DFT results

## MnF3 (manganese(III) fluoride) (space group Pnma)
r²SCAN+U results
magnetic moment: 4.0 μB per formula unit